Simulation summary

Formula; Space group; Method; Result
ZnAl4As4Se; R3m; r²SCAN; "electron Fröhlich coupling constant 0.324; e⁻ polaron binding energy 13 meV; polaron mass for electrons 0.37 m0; hole Fröhlich coupling constant 0.484; binding energy of the hole polaron 20 meV"
cesium hexachlorogermanate; Fm-3m; r²SCAN+rVV10 and r²SCAN; "electron Fröhlich coupling constant 2.86; e⁻ polaron binding energy 68 meV; polaron mass for electrons 1.1 m0; hole Fröhlich coupling constant 5.96; average LO phonon energy 23 meV"
BaSr2TiO5; Immm; r²SCAN; "electron Fröhlich coupling constant 4.57; e⁻ polaron binding energy 296 meV; hole Fröhlich coupling constant 4.22; binding energy of the hole polaron 280 meV; average LO phonon energy 61 meV"
Ba3In2P4; Pnnm; r²SCAN+rVV10 and r²SCAN; "electron Fröhlich coupling constant 0.510; e⁻ polaron binding energy 16 meV; polaron mass for electrons 0.25 m0; hole Fröhlich coupling constant 0.867; binding energy of the hole polaron 26 meV; polaron mass for holes 0.54 m0"